| compound | symmetry | theory | result |
|---|---|---|---|
| cubic Rb2AgAsCl6 | Fm-3m | r2SCAN+rVV10 | highest Cl NQR frequency 15.9 MHz |
| cubic Fr2KYBr6 | Fm-3m | r2SCAN+rVV10 | highest Br NQR frequency 22.9 MHz |
| KIr(HF2)F4 | P1 | r2SCAN | highest H NQR frequency 0.049 MHz |
| Fr2LiAmI6 | Fm-3m | r2SCAN+rVV10 | highest I NQR frequency 74.3 MHz |